Computed values

PdMg11La [C2/m, #12] by r²SCAN (remark: metallic, and in good metals electrons carry most of the heat) => bulk over shear modulus 1.70, longitudinal sound speed 5.31 km/s, transverse sound speed 3.05 km/s, mean sound speed 3.39 km/s, Debye temperature 356 K, minimum lattice thermal conductivity 0.79 W/(m K)
C8H12FeKN8 [C2/c, #15] by r2SCAN+rVV10 => bulk over shear modulus 1.69, longitudinal sound speed 4.08 km/s, transverse sound speed 2.34 km/s, mean sound speed 2.60 km/s, Debye temperature 348 K, minimum lattice thermal conductivity 0.98 W/(m K)